{"compound": "hexagonal Sc4InC2S", "space_group": "P-6m2, no. 187", "method": "r2SCAN", "reflectivity for light of wavelength 450 nm [%]": 37, "reflectivity for light of wavelength 550 nm [%]": 39, "reflectivity for light of wavelength 633 nm [%]": 42, "reflectivity for light of wavelength 650 nm [%]": 42}
{"compound": "RbH2PO4", "space_group": "I-42d", "method": "r2SCAN", "energy offset between the first and second valence bands [eV]": 0.00}
{"compound": "hexagonal La3Co3Bi(0001)", "space_group": "P6_3/m, no. 176", "system": "6.3 Å film", "method": "PBEsol+DMFT", "maximum dynamically screened moment of a d shell in the paramagnetic state [μB]": 0.198, "largest instantaneous d-shell magnetic moment [μB]": 1.428, "QP mass enhancement": 1.286}
{"compound": "Hf2MoAl3", "space_group": "R-3m", "method": "r2SCAN", "formation energy [eV atom⁻¹]": -0.45}
{"compound": "tetragonal CrTiVO6", "space_group": "P4_2nm, no. 102", "method": "r²SCAN+U", "principal EFG component Vzz at the Cr site [×10²¹ V/m²]": 1.95, "chromium electric field gradient (EFG) asymmetry parameter": 0.37, "magnitude of CQ(Cr) [MHz]": 7.06, "highest Cr NQR frequency [MHz]": 3.61, "principal EFG component Vzz at the Ti site [×10²¹ V/m²]": -0.58, "titanium electric field gradient (EFG) asymmetry parameter": 0.75}
{"compound": "monoclinic Ba2SnSe2S2", "space_group": "P2_1/m, no. 11", "method": "r²SCAN+rVV10 shifted to the HSE06 gap", "refractive index in the long-wavelength limit": 2.30, "high-frequency dielectric constant ε∞": 5.30, "index of refraction n for 589 nm light": 2.44, "long-wavelength refractive-index anisotropy": 0.127, "birefringence Δn at 589 nm": 0.143, "energy at which direct absorption first reaches 1 per micrometre [eV]": 2.70}
{"compound": "Ge2SbS3", "space_group": "P21/m", "system": "sheet, 2 layers", "method": "r²SCAN+SOC", "density of states within about 0.2 eV of the Fermi energy [states/eV per atom]": 0.155}
{"compound": "orthorhombic NaO(010)", "space_group": "Immm, no. 71", "system": "9.7 Å film", "method": "HSE06", "surface electron affinity (EA) [eV]": 1.69}
{"compound": "tetragonal Sr2RhTaO6", "space_group": "I4/m, no. 87", "system": "vanadium incorporated on the rhodium sublattice", "method": "r²SCAN with HSE06 band edges", "ZPL for capture of a valence-band hole (initial charge state 0) [eV]": 1.73, "Franck–Condon shift for hole capture at charge 0 [eV]": 0.59, "average phonon energy for hole capture in charge state 0 [meV]": 75, "Huang–Rhys factor S (lower bound, hole capture, q = 0)": 7.9, "classical barrier ΔEb for non-radiative hole capture in the 0 charge state [eV]": 0.55, "vertical emission energy for radiative hole capture by the 0 state [eV]": 1.14}
{"compound": "tetragonal Rb3TlBr4", "space_group": "I4/mmm, no. 139", "method": "r²SCAN+rVV10", "electron effective mass in the ab plane [m_0]": 0.44, "effective electron mass in the c direction [m_0]": 4.0}
{"compound": "tetragonal TiCoIr2", "space_group": "P4/mmm, no. 123", "method": "r2SCAN", "ε2^inter(3 eV)": 33, "ε2^inter(5 eV)": 8.8}
{"compound": "rhombohedral KTlO2", "space_group": "R-3m, no. 166", "system": "Tl_K defect, in the growth that favours it most", "method": "r²SCAN with HSE06 band edges", "remark": "further charges may be stable", "ΔHf (EF = E_VBM + Eg/2) [eV]": -1.01}
{"compound": "monoclinic Ga15AlSn7SiO40", "space_group": "Pm, no. 6", "method": "r²SCANh", "formation energy [eV atom⁻¹]": -2.03}
{"compound": "triclinic NaPO3", "space_group": "P-1, no. 2", "system": "N_O defect, site 2i at 0.13 0.91 0.24", "method": "HSE06", "remark": "further charges may be stable", "E(0/-) - E_VBM [eV]": 2.48, "E_CBM - E(0/-) [eV]": 4.72}
{"compound": "monoclinic CrSbS4", "space_group": "C2/m, no. 12", "system": "at 600 K", "method": "r²SCAN+rVV10", "median velocity of phonons carrying heat along the best-conducting direction [km/s]": 3.0, "median τ of heat-carrying phonons along the κ_max direction [ps]": 8.5}
{"compound": "orthorhombic Pb3O4(010)", "space_group": "Pbam, no. 55", "system": "terminated by Pb (out of PbO), with O (out of PbO) and O beneath, from the bulk band edges", "method": "r2SCAN", "surface electron affinity (EA) [eV]": 2.91}
{"compound": "Ta2B/3C-SiC (001) Schottky contact", "method": "r²SCAN with HSE06 band edges", "remark": "this method failed its lab check", "Schottky barrier height for electrons [eV]": 0.46, "Schottky barrier height for holes [eV]": 1.77}
{"compound": "rhombohedral NaCaSnON", "space_group": "R3m, no. 160", "method": "r²SCAN+rVV10", "density ρ [g/cm^3]": 4.37, "formation energy with respect to competing phases [meV atom⁻¹]": 59, "atomisation energy per atom [eV atom⁻¹]": 4.28}
{"compound": "Sr3In2Ge2", "space_group": "Immm", "method": "r2SCAN", "N(EF) [per eV per atom]": 0.26}
{"compound": "tetragonal ScMgZrCu", "space_group": "P4mm, no. 99", "method": "r2SCAN", "principal EFG component Vzz at the Cu site [×10²¹ V/m²]": -1.83, "copper electric field gradient (EFG) asymmetry parameter": 0.00, "magnitude of CQ(Cu) [MHz]": 9.75, "highest Cu NQR frequency [MHz]": 4.87}
{"compound": "monoclinic NaSi", "space_group": "C2/c, no. 15", "method": "HSE06+SOC", "S_undoped(900 K) with DOS scattering [uV/K]": -494}
{"compound": "hexagonal Ba3SrGa4Si4", "space_group": "P-6m2, no. 187", "system": "-1.5% uniaxial strain along [0001]", "method": "HISS", "density of states within about 0.4 eV of the Fermi energy [states/eV per atom]": 0.338, "ΔE vs. the undeformed cell [meV atom⁻¹]": 1.657, "uniaxial stress σ (positive in tension) [GPa]": -1.290}
{"compound": "Y4ScZn", "space_group": "P4/mmm", "method": "r2SCAN", "minimum Y–Zn interatomic distance [Å]": 3.10, "minimum Y–Sc interatomic distance [Å]": 3.43}
{"compound": "marcasite FeS2", "space_group": "Pnnm, no. 58", "system": "Cl_S defect", "method": "r²SCAN with HSE06 band edges", "ZPL for capture of a valence-band hole (initial charge state 0) [eV]": 1.14, "Franck–Condon shift for hole capture at charge 0 [eV]": 0.16, "average phonon energy for hole capture in charge state 0 [meV]": 39, "Huang–Rhys factor S (lower bound, hole capture, q = 0)": 4.1, "classical barrier ΔEb for non-radiative hole capture in the 0 charge state [eV]": 1.50, "vertical emission energy for radiative hole capture by the 0 state [eV]": 0.98}
{"compound": "monoclinic Ta2VSe2S4", "space_group": "Cm, no. 8", "method": "r²SCAN+rVV10", "interlayer slip barrier per unit area [meV/Å^2]": 1.81, "sliding energy barrier (higher value if there are two interlayer gaps) [meV/Å^2]": 1.81}
{"compound": "MoSe2 monolayer/NbSe2", "method": "r²SCAN+rVV10", "unrelaxed separation energy per unit area [J/m2]": 0.309, "interfacial spacing [Å]": 3.401, "WF of the contact [eV]": 5.806, "vacuum level change (sheet-covered minus bare surface) [eV]": -0.337}
{"compound": "rhombohedral Bi6TeO12", "space_group": "R-3, no. 148", "system": "Pb_Bi defect", "method": "HSE06", "E(+/-) - E_VBM [eV]": 1.05, "E_CBM - E(+/-) [eV]": 2.47}
{"compound": "Mo (100) (Im-3m)/BaTe (100) (Fm-3m) interface", "method": "r²SCAN+rVV10", "remark": "this method failed a lab check: work of separation", "work of separation per unit area [J/m2]": 1.37}
{"compound": "ceria (CeO2)", "space_group": "Fm-3m, no. 225", "system": "free carriers (electrons)", "method": "r²SCAN+SOC", "remark": "The electrons are so heavy that they may hop rather than move in bands, which the calculation assumes", "max. power factor/τ (T = 300 K) [×10¹⁰ W/(m K² s)]": 25, "max. power factor/τ (T = 600 K) [×10¹⁰ W/(m K² s)]": 23, "max. power factor/τ (T = 900 K) [×10¹⁰ W/(m K² s)]": 20}
{"compound": "tetragonal LaYRu4P4", "space_group": "P4/mmm, no. 123", "method": "r2SCAN", "remark": "without LO-TO splitting", "top zone-centre optical mode [cm-1]": 405}
{"compound": "tetragonal Y2HfSi2", "space_group": "P4/mbm, no. 127", "method": "r2SCAN", "magnetic moment per atom [μB/atom]": 0.28}
{"compound": "non-crystalline Si0.56Al0.23Mg0.21O1.675", "method": "r2SCAN", "remark": "a learned potential made the glass", "static dielectric constant": 5.76}